r2SCAN+rVV10 run on CmPdBi [F-43m] finished: E_f = -0.9 eV/atom
r2SCAN meta-GGA run on Ga₃PBi₂ [P4/mmm] finished: cell volume per atom = 23 Å³ per atom
r2SCAN meta-GGA run on CoPd [P4/mmm] finished: electronic density of states at the Fermi level N(E_F) = 0.71 per eV per atom
r2SCAN meta-GGA run on YMgAl₃ [Cmcm] finished: real part of the dielectric function at 633 nm = 1.5, absorptive part ε_2 of the complex permittivity for 633 nm light = 27
PET-OMat-S (machine-learned potential) run on La₃Co₂Si₂N₃(100) [I4/mmm], t_film = 7.5 Å finished: surface energy = 1.4 J m⁻²
r2SCAN meta-GGA run on La₅Cu [C2/m] finished: shortest La–Cu bond length = 3.06 Å, distance between nearest lanthanum atoms = 3.55 Å
derived from the RPA on the spins' coupling (on r2SCAN+U's orbitals) run on 4H-SrMnO₃ finished: RPA stabilization energy of the lowest antiferro- or ferrimagnetic order over FM = 104 meV per magnetic atom
r2SCAN meta-GGA run on CuP₂ [P2₁/c], 300 K finished: frequency at 50% cumulative lattice thermal conductivity = 51 cm-1, frequency at 90% cumulative lattice thermal conductivity = 155 cm-1
r2SCAN+rVV10 run on BaSnS3 [Pnma], at 300 K finished: lattice component of thermal conductivity (κ_l) = 2.8 W/m·K, lattice contribution to thermal conductivity in the isotopically pure limit = 2.8 W/m·K, lattice thermal conductivity including grain-boundary scattering (100 nm grains) = 1.9 W/m·K, lattice thermal diffusivity = 1.8 mm²/s, C_V = 1.58 MJ/(m³ K), heat-capacity-weighted mean anharmonic linewidth relative to frequency (%) = 2.2
HSE06 hybrid DFT run on V2PdPtGe2 [Pmc21] (remark: not the ground state) finished: largest local spin magnetic moment μ_spin = 2.058 Bohr magnetons
r2SCAN+U run on TlPuCl₆ [R3̄] finished: formation energy relative to the convex hull = 127 meV atom⁻¹, volumetric mass density = 4.23 g/cm³
HSE06 hybrid DFT run on SrMgZn₂F₈ [Cmmm] finished: calculated VBM–CBM gap = 7.3 eV
r2SCAN+rVV10 run on RbCdCl₃ [Pnma] finished: E(VB) − E(VB−1) = 0.00 eV
r2SCAN+U and HSE06 run on Mn₅CrO₈ [C2/m] finished: ion-clamped dielectric constant = 4.74, ionic dielectric constant = 5.98, index of refraction (n) = 2.18, linear birefringence = 0.246, normal-incidence reflectance below the band gap = 0.137, electronic polarizability α_e = 20.6 Å³ per formula unit
r2SCAN meta-GGA run on BaCu2SiS4 [I222] finished: volumetric mass density = 3.91 g/cm³
HSE06 hybrid DFT run on Y₂Mo₄O₁₅ [P2₁/c], C incorporated on the O sublattice (C_O), on the 4e position, fractional coordinates 0.26, 0.64, 0.38 (remark: further charges may be stable) finished: (+/0) thermodynamic transition level above the valence band edge = 3.31 eV, (+/0) thermodynamic transition level below the conduction band edge = 1.49 eV, (0/2−) thermodynamic transition level above the valence band edge = 4.12 eV, (0/2−) thermodynamic transition level below the conduction band edge = 0.68 eV
r2SCAN meta-GGA run on In₃GaF₆ [Fmmm] finished: Ga 4p electron count per atom (filled states) = 0.6, centroid of the occupied Ga 4p PDOS (E_VBM = 0) = -5.60 eV, F 2p electron count per atom (filled states) = 5.6, centroid of the occupied F 2p PDOS (E_VBM = 0) = -4.36 eV
r2SCAN meta-GGA run on SiN [Pnnm] finished: min. optical phonon freq. at Γ (imag. as negative) = 79.54 cm-1, orientationally averaged electronic relative permittivity ε_r,∞ = 4.836, isotropically averaged refractive index n(λ → ∞) = 2.199 [experiment: SiN (phase not stated): refractive index = 2.2 (at 1550 nm, LPCVD film, nominal composition)]
r2SCAN+U run on SrV₃O₇(100) [Pnma], terminated by 2 O, with O beneath finished: m_loc of the uppermost V sites = 0.69 Bohr magnetons
r2SCAN+U and HSE06 run on Gd₅Mo₂O₁₂ [P1] (remark: signs depend on the cell's orientation) finished: piezo constant e11 = -0.25 C/m², piezo constant e12 = -0.25 C/m², piezo constant e13 = 0.12 C/m², piezo constant e14 = -0.16 C/m², piezo constant e15 = 0.04 C/m², piezo constant e16 = -0.05 C/m²
r2SCAN meta-GGA run on GaPSeS₃ [P1] (remark: signs depend on the cell's orientation) finished: piezoelectric constant d11 = 1.0 pC/N, piezoelectric constant d12 = 0.6 pC/N, piezoelectric constant d13 = -0.9 pC/N, piezoelectric constant d14 = 1.1 pC/N, piezoelectric constant d15 = 1.9 pC/N, piezoelectric constant d16 = 0.3 pC/N
r2SCAN meta-GGA run on Y₃Zn₂Al [P4/mmm] finished: shortest Y–Zn bond length = 3.08 Å, shortest Y–Al bond length = 3.13 Å
r2SCAN meta-GGA run on Sc₆Ir₂Ga [Immm] finished: ρλ figure of merit along the worst transport axis = 46.5 ×10⁻¹⁶ Ω m²
r2SCAN meta-GGA run on Sr₂Cr₃As₂O₂ [I4̄m2], at a pressure of 12 GPa finished: min. optical phonon freq. at Γ (imag. as negative) = 115.6 cm-1